r2SCAN meta-GGA predicts that CrNi4Rh (P-1, No. 2) has an E_form of 0.05 eV atom⁻¹.
HSE06 hybrid DFT gives Mg2NiN2 (C2/m, No. 12) an E_form of -0.38 eV atom⁻¹.
SevenNet-l3i5 (machine-learned potential) gives AlPTe3Se (P1, No. 1) an E_form of -0.18 eV atom⁻¹.
r2SCAN+U+rVV10 gives PbMnZrO5 (R3, No. 146) an E_form of -2.43 eV atom⁻¹.
r2SCAN+rVV10 gives Rb2TlAgCl6 (P21/c, No. 14) an E_form of -1.50 eV atom⁻¹.
r2SCAN meta-GGA gives Zn5Al2 (P4/mbm, No. 127) an E_form of 0.08 eV atom⁻¹.
N12 predicts that FePd5 (P-62m, No. 189) has an E_form of -0.04 eV atom⁻¹.
DFT-LDA gives Rb3NbO4 (I4/mmm, No. 139) (remark: doubtful: it includes the strain energy of another functional's geometry) an E_form of -1.86 eV atom⁻¹.
GGA-PBEsol gives HfIrCoIn (F-43m, No. 216) an E_form of -0.47 eV atom⁻¹.
r2SCAN+rVV10 predicts that TeSe2 (R-3m, No. 166) has an E_form of 0.01 eV atom⁻¹.
r2SCAN meta-GGA gives InNiO3 (R3c) an E_form of -1.42 eV atom⁻¹.
PET-MAD (a learned potential that was trained on r2SCAN), at its own relaxed structure and not DFT's gives antifluorite lithium oxide an E_form of -2.00 eV atom⁻¹. In the lab, Li2O (Fm-3m) shows a formation enthalpy of -597.9 kJ/mol (cubic, 298.15 K).
r2SCAN meta-GGA gives TaVNi (Cmcm) an E_form of -0.20 eV atom⁻¹.
r2SCAN meta-GGA gives Li3CmSb2 (P-3m1) an E_form of -0.93 eV atom⁻¹.
BEEF-vdW gives Al2MoC2 (P-6m2, No. 187) an E_form of 0.16 eV atom⁻¹.
r2SCAN+rVV10 predicts that Cs2TlIrCl6 (Fm-3m, No. 225) has an E_form of -1.54 eV atom⁻¹.
MACE-MPA-0 (machine-learned potential) predicts that Pb2SnSSe2 (I4mm, No. 107) has an E_form of -0.52 eV atom⁻¹.
RPA@r2SCAN predicts that Ti4MoAl3 (P4/mmm, No. 123) has an E_form of -0.32 eV atom⁻¹.
GGA-PBEsol gives Ta3RhFe2Al3 (P-62m, No. 189) an E_form of -0.40 eV atom⁻¹.
r2SCAN+rVV10 gives In2Ta3Cl9 (C2/m, No. 12) an E_form of -1.42 eV atom⁻¹.
r2SCAN meta-GGA gives SrZn2AlGe (I4mm) an E_form of -0.38 eV atom⁻¹.
r2SCAN meta-GGA gives CaY2H8 (Immm, No. 71) an E_form of -0.68 eV atom⁻¹.
GGA-PBEsol predicts that Cs3SO4Br (P-43m, No. 215) has an E_form of -1.79 eV atom⁻¹.
SevenNet-0 (machine-learned potential) gives Ba2MgS2Br2 (I4/mmm, No. 139) an E_form of -2.00 eV atom⁻¹.
r2SCAN meta-GGA predicts that Co2NiPtAl4 (R-3m, No. 166) has an E_form of -0.71 eV atom⁻¹.
MACE-MPA-0 (machine-learned potential) predicts that Ag4Au4Ge (I4/mmm) has an E_form of -0.01 eV atom⁻¹.
HSE06 hybrid DFT predicts that HfCr3C2N2 (R-3m, No. 166) (remark: not the ground state; doubtful) has an E_form of -0.40 eV atom⁻¹.
r2SCAN meta-GGA gives HfFeIrAl (F-43m, No. 216) an E_form of -0.71 eV atom⁻¹.
r2SCAN meta-GGA predicts that Sc6AlSi2 (Immm) has an E_form of -0.58 eV atom⁻¹.
MACE-MPA-0 (a learned potential that was trained on PBE), at its own relaxed structure and not DFT's predicts that PbCl2-type thorium disulfide (Pnma, No. 62) has an E_form of -2.00 eV atom⁻¹. When it is measured, the formation enthalpy is -626.3 kJ/mol (298 K).
r2SCAN meta-GGA gives BaLuHO2 (P3221, No. 154) an E_form of -2.69 eV atom⁻¹.
r2SCAN meta-GGA gives ZrTiN2 (P4/mmm, No. 123) an E_form of -1.86 eV atom⁻¹.